Calculated properties

C12H11Br2NO4 in P-1 | r2SCAN+rVV10 | occupation n_2p per C atom 2.6 | centroid of the occupied C 2p PDOS (E_VBM = 0) -4.90 eV | occupation n_1s per H atom 0.7 | centroid of the occupied H 1s PDOS (E_VBM = 0) -4.78 eV | occupation n_2p per O atom 4.5 | centroid of the occupied O 2p PDOS (E_VBM = 0) -3.27 eV
InSb₃S₆ in P2₁/m | r2SCAN+SOC (remark: The undoped crystal's own electrons and holes change the coefficient by 10 μV/K or more up to 10¹⁸ per cm³ at 900 K, and the second set's often at heavier doping and lower temperature too. Those values hang on the gap, and on giving electrons and holes the same relaxation time. r2SCAN usually makes a gap too narrow. HSE06 gives these bands a gap of 1.73 eV) | undoped thermopower at 900 K with ∇T along the direction of best electrical conduction -459 uV/K | zero-doping Seebeck coefficient at 900 K in the second most conductive principal direction 613 uV/K